Calculated properties

## AuAlSe2 (I-42d)
MACE-MPA-0 (machine-learned potential) results
unit cell volume: 398.7 Å³
number of formula units Z: 4
volume per atom: 24.92 Å³